{"compound": "tetragonal YPS4", "space_group": "I41/acd, tetragonal", "method": "DFT-r2SCAN", "mean Bader charge (Y) [e]": 2.07, "mean Bader charge (P) [e]": 1.68, "mean Bader charge (S) [e]": -0.94}
{"compound": "hexagonal BaPd3Zn2", "space_group": "P6/mmm, hexagonal", "method": "DFT-r2SCAN", "mean Bader charge (Ba) [e]": 1.27, "mean Bader charge (Pd) [e]": -0.58, "mean Bader charge (Zn) [e]": 0.24}